First-principles data

- Rb<sub>7</sub>CuF<sub>9</sub> in P4/mmm, no. 123: DFT (r2SCAN) atomic volume 20.2 Å³/atom
- TaO2(ClO2) in C2/m: DFT (r2SCAN) high-frequency dielectric constant 4.05